DFT results

At the DFT-PBEsol level, L12 Ni3Cu shows a cell volume of 42.29 Å³ and a number of formula units Z of 1.
According to DFT (r2SCAN), trigonal Nb-V-W compound Nb3V4W2 [P-3m1] has a cell volume (Z = 1) of 138.2 Å³.
According to DFT-PBEsol, rhombohedral CaSr3N2F2 [R-3m] has a conventional cell volume (hexagonal axes) of 850.6 Å³, a number of formula units Z of 6 and a volume per atom of 17.72 Å³.
According to hybrid DFT (HSE06), FeMg2 [Cmcm] has a unit cell volume (Z = 4) of 224.1 Å³.
According to r2SCAN+rVV10, tetragonal Ni-Al compound Ni4Al [P4/mmm] has a volume of the unit cell (20 atoms) of 215.8 Å³.
According to r2SCAN+rVV10, orthorhombic ordered Hf0.5Ti0.5O2 [P21212] has a unit-cell volume of 133.9 Å³, a number of atoms in the cell of 12 and a volume per atom of 11.16 Å³.
According to DFT (r2SCAN), tetragonal zirconium niobium nitride (ZrNbN2) [P4/mmm] has a volume of the unit cell of 45.53 Å³, a number of formula units Z of 1 and a volume per atom of 11.38 Å³.
According to r2SCANh, orthorhombic calcium samarium oxide (CaSm2O4) [Pbam] has a cell volume of 203.6 Å³ and a number of atoms in the cell of 14.
According to DFT-PBEsol, monoclinic InAlGa4Sc2O12 [C2] has a unit cell volume of 454.6 Å³ and a number of formula units Z of 2.
According to r2SCAN+D4, orthorhombic CuBiSCl2 [Cmcm] has a cell volume of 430.4 Å³ and a number of formula units Z of 4.
At the DFT (r2SCAN) level, rhombohedral magnesium titanium carbide (MgTi2C) [R-3m] shows a unit cell volume (hexagonal axes) of 184.2 Å³, a number of formula units Z of 3 and a volume per atom of 15.35 Å³.
According to HISS+SOC, tetragonal Sc-Zr-Ni compound ScZrNi2 [P4/mmm] has a cell volume V (4 atoms) of 64.74 Å³ and a volume per atom of 16.19 Å³.
According to r2SCAN+rVV10, triclinic lanthanum gallium iron oxide (La4Ga3FeO12) [P-1] has a unit-cell volume of 236.3 Å³ and a number of formula units Z of 1.
According to DFT (r2SCAN), orthorhombic scandium platinum germanide (Sc2Pt3Ge2) [Pbam] has a volume of the conventional unit cell (14 atoms) of 234.9 Å³ and a volume per atom of 16.78 Å³.
According to r2SCAN+U, triclinic lithium calcium cobalt oxide (LiCa3Co16O32) [P1] has a volume of the conventional unit cell (Z = 2) of 1187 Å³.
According to DFT (r2SCAN), L12 Co3Ti [Pm-3m] has a cell volume V of 46.08 Å³ and a number of formula units Z of 1.
At the DFT (r2SCAN) level, rhombohedral AlCmO3 [R-3c] shows a volume of the unit cell (hexagonal axes, 30 atoms) of 317.1 Å³.
At the DFT-PBE level, trigonal copper zinc oxide (CuZn5O6) [P31m] shows a unit cell volume (Z = 1) of 148.3 Å³.
According to DFT (r2SCAN), tetragonal In4GeSb2Te [I-42m] has a cell volume of 544.1 Å³ and a number of formula units Z of 2.
According to DFT-PBE, trigonal niobium nitride (Nb2N) [P-3m1] has a cell volume V of 41.31 Å³ and a number of formula units Z of 1.
At the DFT-PBE level, cubic Cu-Y compound CuY [Pm-3m] shows a conventional cell volume of 42.20 Å³ and a number of atoms in the cell of 2.
At the DFT (r2SCAN) level, tetragonal Ti-Co-Pt-Al compound TiCoPtAl [I-4m2] shows a cell volume V of 108.5 Å³, a number of formula units Z of 2 and a volume per atom of 13.56 Å³.
According to DFT-PBEsol, In4AlP5 [Imm2] has a unit-cell volume of 485.7 Å³ and a number of formula units Z of 2.
According to PET-OMat-S+D3(BJ) (machine-learned potential), monoclinic zirconium sulfide (ZrS3) [P21/m] has a cell volume of 161.2 Å³ and a number of formula units Z of 2.
At the r2SCAN+rVV10 level, cubic chromium titanium oxide (Cr2TiO8) [P213] shows a unit cell volume (Z = 4) of 624.4 Å³ and a volume per atom of 14.19 Å³.
According to DFT (r2SCAN), triclinic Au-Cu compound Au2Cu [P-1] has a volume of the unit cell of 46.66 Å³ and a number of atoms in the cell of 3.
At the LAK level, trigonal rubidium tin phosphide (RbSnP) [P3m1] shows a unit cell volume of 98.50 Å³ and a number of atoms in the cell of 3.
At the DFT (LDA) level, CoAsS [Pmn21] shows a cell volume V of 84.03 Å³ and a number of formula units Z of 2.
At the DFT-PBEsol level, Rh2ZnAuBi8 [I4/mmm] shows a unit cell volume of 623.9 Å³ and a number of atoms in the cell of 24.
According to DFT (r2SCAN), tetragonal ordered Hg0.5Zn0.5SnAs2 [I-4] has a cell volume V of 429.6 Å³ and a number of atoms in the cell of 16.
According to DFT (r2SCAN), Li2ZnGeS4 [Pc] has a unit cell volume (16 atoms) of 321.0 Å³ and a volume per atom of 20.06 Å³.
At the PET-OMat-S (machine-learned potential) level, tetragonal platinum palladium germanide (Pt4Pd5Ge4) [I4/m] shows a conventional cell volume (Z = 2) of 407.2 Å³.